Simulation summary

When Zn2Ga4Al (space group R-3m) is calculated with r2SCAN meta-GGA, the intensity reflection coefficient at 450 nm is 91 %, the intensity reflection coefficient at 550 nm is 92 %, the intensity reflection coefficient at 633 nm is 92 % and the intensity reflection coefficient at 650 nm is 92 %.